formula & symmetry & functional & remark & result \\
\hline
ZnLaSbO & P4/nmm, No. 129 & r2SCAN + spin-orbit coupling & The undoped crystal's own electrons and holes change the coefficient by 10 μV/K or more up to 10¹⁹ per cm³ at 300 K, up to 10²⁰ at 600 K and up to 10²⁰ at 900 K, and the second set's often at heavier doping and lower temperature too. Those values, of which some even have their sign reversed, hang on the gap, and on giving electrons and holes the same relaxation time. r2SCAN can close a real gap. HSE06 gives these bands a gap of 0.36 eV & intrinsic Seebeck coefficient at 300 K -52 μV K⁻¹; intrinsic Seebeck coefficient at 600 K -47 μV K⁻¹; intrinsic Seebeck coefficient at 900 K -33 μV K⁻¹ \\
LaTe2 & P4/nmm & r2SCAN + spin-orbit coupling & The undoped crystal's own electrons and holes change the coefficient by 10 μV/K or more up to 10²⁰ per cm³ at 300 K, up to 10²¹ at 600 K and up to 10²¹ at 900 K, and the second set's often at heavier doping and lower temperature too. Those values hang on the overlap, and on giving electrons and holes the same relaxation time. r2SCAN can close a real gap & Seebeck coefficient along a at zero doping and T = 300 K 1 μV K⁻¹; Seebeck coefficient along a at zero doping and T = 600 K 2 μV K⁻¹; Seebeck coefficient along a at zero doping and T = 900 K 3 μV K⁻¹ \\
Sb₈Te₉ & R3̄m, No. 166 & r2SCAN + spin-orbit coupling & The undoped crystal's own electrons and holes change the coefficient by 10 μV/K or more up to 10¹⁹ per cm³ at 300 K, up to 10²⁰ at 600 K and up to 10²⁰ at 900 K, and the second set's often at heavier doping and lower temperature too. Those values, of which some even have their sign reversed, hang on the overlap, and on giving electrons and holes the same relaxation time. r2SCAN can close a real gap. HSE06 gives these bands no gap & intrinsic Seebeck coefficient at 300 K 63 μV K⁻¹; intrinsic Seebeck coefficient at 600 K 23 μV K⁻¹ \\
ZnCaSrP₂ & Cmc2₁, No. 36 & r2SCAN + spin-orbit coupling & The undoped crystal's own electrons and holes change the coefficient by 10 μV/K or more up to 10¹⁸ per cm³ at 600 K and up to 10¹⁹ at 900 K, and the second set's often at heavier doping and lower temperature too. Those values hang on the gap, and on giving electrons and holes the same relaxation time. r2SCAN usually makes a gap too narrow. HSE06 gives these bands a gap of 0.99 eV & thermoelectric power of the undoped crystal parallel to the c axis at 300 K -709 μV K⁻¹; thermoelectric power of the undoped crystal parallel to the c axis at 600 K -428 μV K⁻¹; thermoelectric power of the undoped crystal parallel to the c axis at 900 K -329 μV K⁻¹ \\
Sn₄GeTe₄Se & R3m, No. 160 & r2SCAN + spin-orbit coupling & The undoped crystal's own electrons and holes change the coefficient by 10 μV/K or more up to 10¹⁸ per cm³ at 300 K, up to 10¹⁹ at 600 K and up to 10²⁰ at 900 K, and the second set's often at heavier doping and lower temperature too. Those values, of which some even have their sign reversed, hang on the gap, and on giving electrons and holes the same relaxation time. r2SCAN usually makes a gap too narrow. HSE06 gives these bands a gap of 0.17 eV & Seebeck coefficient along a at zero doping and T = 300 K 56 μV K⁻¹ \\
Sr2CaTe3 & P-3m1 & r2SCAN + spin-orbit coupling & - & intrinsic Seebeck coefficient at 900 K -304 μV K⁻¹ \\
MoAl5 & P6322 & HSE06 + spin-orbit coupling & - & intrinsic Seebeck coefficient at 300 K 3 μV K⁻¹; intrinsic Seebeck coefficient at 900 K 5 μV K⁻¹ \\
In₂Te₂Se & Cc, No. 9 & HSE06 + spin-orbit coupling & - & intrinsic Seebeck coefficient at 900 K -502 μV K⁻¹ \\